Formula & Symmetry & Functional & Result \\
\hline
NbMn3Rh4 & P4/mmm & DFT-r2SCAN & unit cell volume 116.8 Å³; number of atoms in the cell 8; volume per atom 14.60 Å³ \\
Ti₇Ni & Im-3m, #229 & PET-OMat-S (machine-learned potential) & unit cell volume 257.4 Å³; number of atoms in the cell 16 \\
LaNiBN & P4/nmm & DFT-PBEsol & unit cell volume 101.1 Å³; number of atoms in the cell 8 \\
SrCaMgAl₇ & P-4m2, #115 & DFT-PBEsol & unit cell volume (20 atoms) 437.6 Å³ \\
NaAu₃Zn₂ & P6/mmm, #191 & DFT-PBE & unit cell volume (Z = 1) 119.5 Å³; volume per atom 19.91 Å³ \\
Ag₄Al₃ & Immm, #71 & DFT-r2SCAN & unit cell volume 228.9 Å³; number of formula units Z 2; volume per atom 16.35 Å³ \\
InGa₂AlP₄ & Cm, #8 & PET-MAD-S 1.6 (machine-learned potential) & unit cell volume (16 atoms) 345.3 Å³ \\
Ti₃S₄Se₂ & P3m1, #156 & rVV10 & unit cell volume (Z = 1) 185.1 Å³ \\
ScNiCu2 & I4/mmm & DFT-r2SCAN & unit cell volume 105.8 Å³; number of atoms in the cell 8 \\
SnGe2SiO8 & Pm & MACE-MPA-0+D3(BJ) (machine-learned potential) & unit cell volume (12 atoms) 117.7 Å³; volume per atom 9.811 Å³ \\
Au₃AgIn₃Sb₂ & C222₁, #20 & PET-OMAD-S (machine-learned potential) & unit cell volume (Z = 4) 841.0 Å³; volume per atom 23.36 Å³ \\
iridium monoboride & Pm-3m, #221 & DFT-PBE & unit cell volume (2 atoms) 20.48 Å³; volume per atom 10.24 Å³ \\
GeSiC₂ & P3m1, #156 & DFT (LDA) & unit cell volume (4 atoms) 43.73 Å³ \\
octalithium stannate & R-3, #148 & PET-OMAD-S (machine-learned potential) & unit cell volume (hexagonal axes) 392.5 Å³; number of atoms in the cell 45 \\
Ta3Fe3BP2 & P-62m & DFT-r2SCAN & unit cell volume (Z = 1) 111.8 Å³ \\
C₂ON₂ & Cmcm, #63 & r2SCAN+rVV10 & unit cell volume (Z = 4) 226.8 Å³ \\
strontium orthogermanate & I4/mmm, #139 & DFT-HSE06 & unit cell volume 181.0 Å³; number of formula units Z 2 \\
ScInTe2 & R3m & r2SCAN+rVV10 & unit cell volume (hexagonal axes, Z = 3) 364.3 Å³ \\
RuCo₂Ni₃Al₆ & Pmm2, #25 & DFT-HSE06 & unit cell volume (Z = 1) 144.2 Å³; volume per atom 12.02 Å³ \\
Cu2O & I4/mmm & DFT-HSE06 & unit cell volume 338.4 Å³; number of formula units Z 8 \\
HgBe7Te8 & Pm & DFT-r2SCAN & unit cell volume (Z = 1) 386.7 Å³; volume per atom 24.17 Å³ \\
HfTa₂O₆F₂ & Cm, #8 & DFT-r2SCAN & unit cell volume (22 atoms) 276.1 Å³ \\
Rb₂TiBrCl₅ & I4mm, #107 & DFT-HSE06 & unit cell volume 539.2 Å³; number of atoms in the cell 18 \\
W₆MoSe₆S₈ & R3, #146 & r2SCAN+rVV10 & unit cell volume (hexagonal axes, 63 atoms) 1214 Å³; volume per atom 19.27 Å³ \\
Pb₂Sn₂MgS₅ & R3m, #160 & PET-OMAD-S (machine-learned potential) & unit cell volume (hexagonal axes, Z = 3) 695.3 Å³ \\
Na4Sr2MgSi2N6 & C2/m & DFT-r2SCAN & unit cell volume (Z = 2) 410.1 Å³; volume per atom 13.67 Å³ \\
(NO₂)₈Cu(PF₆)₇F₆ & Cmmm, #65 & HSE06+D3 & unit cell volume 2000 Å³; number of atoms in the cell 160 \\
Rb3FeS3 & Cmce & r2SCAN+rVV10 & unit cell volume (56 atoms) 1670 Å³ \\
CrW₂O₆ & P3, #143 & r2SCAN+U & unit cell volume (27 atoms) 294.0 Å³; volume per atom 10.89 Å³ \\
CdTa₂Mo & P4/mmm, #123 & PET-MAD-S 1.6 (machine-learned potential) & unit cell volume (4 atoms) 71.57 Å³ \\
Zr₆Co₄Si₃Ge₃ & Amm2, #38 & SevenNet-0 (machine-learned potential) & unit cell volume 517.0 Å³; number of formula units Z 2 \\
BaNi₂GeIn & I4mm, #107 & DFT-PBE & unit cell volume 223.1 Å³; number of formula units Z 2 \\